Computed values

Task: estimate the PET-OMat-S (machine-learned potential) result for CoPdZn2 (P4/mmm).
Answer: cell volume (4 atoms) 52.57 Å³

Task: estimate the r²SCAN result for In3NAs2 (P3m1).
Answer: cell volume 143.2 Å³, number of formula units Z 1 and volume per atom 23.87 Å³

Task: estimate the PET-OMat-S (machine-learned potential) result for VFe (Pm-3m).
Answer: cell volume (Z = 1) 23.83 Å³

Q: What does r²SCAN give for MgCd3Se2S2 (Cmm2)?
A: The cell volume is 421.9 Å³ and the number of formula units Z is 2.

Q: What does GGA-PBEsol give for TbPd5Ge (P4/mmm)?
A: The cell volume is 114.7 Å³, the number of formula units Z is 1 and the volume per atom is 16.39 Å³.

Q: What does MACE-MPA-0 (machine-learned potential) give for YAgSi (P-62m)?
A: The cell volume is 182.2 Å³, the number of formula units Z is 3 and the volume per atom is 20.25 Å³.

Q: What does GGA-PBEsol give for 8H-zinc sulfide (P63mc)?
A: The cell volume is 307.8 Å³ and the number of atoms in the cell is 16.

Q: What does PET-MAD-S 1.6 (machine-learned potential) give for Rb2Ag2ZrSe4 (C222)?
A: The cell volume is 545.7 Å³ and the number of formula units Z is 2.

Q: What does GGA-PBEsol give for Pt2Te (P63/mmc)?
A: The cell volume (6 atoms) is 115.0 Å³.

Task: estimate the r2SCAN+U result for Mg2MnSc2V3O2(PO4)4(OH)F (P1).
Answer: cell volume 418.4 Å³ and number of formula units Z 1

Task: estimate the MACE-MPA-0 (machine-learned potential) result for TiGe (P213).
Answer: cell volume 128.1 Å³ and number of atoms in the cell 8

Q: What does PET-OMAD-S (machine-learned potential) give for Hg2SeTe (P3m1)?
A: The cell volume is 507.4 Å³ and the number of formula units Z is 4.